[GGA-PBEsol] Rb2Li2ZrS4 (C2): cell volume V = 933.7 Å³, number of formula units Z = 4
[r²SCAN] Ga₃InO₆ (Cm): cell volume V = 233.6 Å³, number of formula units Z = 2, volume per atom = 11.68 Å³
[GGA-PBEsol] ZnIr₇ (Fm-3m): cell volume V = 447.7 Å³, number of formula units Z = 4
[GGA-PBEsol] In₄La₃Cl (I4/mcm): cell volume V (32 atoms) = 865.7 Å³
[r²SCAN] Ti5Pb (Cmmm): cell volume V = 218.5 Å³, number of formula units Z = 2, volume per atom = 18.21 Å³
[MACE-MPA-0 (machine-learned potential)] NbTaZrN₃ (Cm): cell volume V = 269.6 Å³, number of formula units Z = 4, volume per atom = 11.24 Å³
[GGA-PBE] Cu₄TlS₃ (P4/mmm): cell volume V = 143.5 Å³, number of formula units Z = 1, volume per atom = 17.94 Å³
[r²SCAN] Fe9Ga7 (Cmmm): cell volume V = 409.6 Å³, number of formula units Z = 2